Computed values

* sodium antimonite in Pca21, (010) surface: r2SCAN+rVV10 surface ionization energy 5.74 eV
* Fe6Sn2B in P-62m: r2SCAN net moment 1.57 μB/atom
* calcium pyroniobate in C2/m, at T = 300 K: r2SCAN median free path (heat carriers) 31 nm, median speed (heat carriers) 3.1 km/s, median lifetime (heat carriers) 9.2 ps
* Ta4FeRh in P4/mcc: r2SCAN nearest neighbours (Fe–Fe) 2.54 Å, nearest neighbours (Rh–Rh) 2.54 Å, nearest neighbours (Ta–Fe) 2.61 Å
* cuprous chromite in C2/m: r2SCAN+U energy above hull 0.0 meV/atom, density 5.62 g/cm³
* Fm-3m Ir(100) on Pmc21 ScAlN2(110) [wurtzite (10-10)]: r2SCAN+rVV10 (remark: this method failed a lab check: work of separation) work of separation 3.21 J/m²
* Mn5SnO12 in C2/m, at T = 300 K: r2SCAN+U+rVV10 frequency below which heat is carried (50%) 151 cm-1, frequency below which heat is carried (90%) 303 cm-1
* LaMn2Ir3 in P6/mmm, Ir-193 Moessbauer spectrometry: r2SCAN isomer shift against Ir metal (Ir) 1.18 mm/s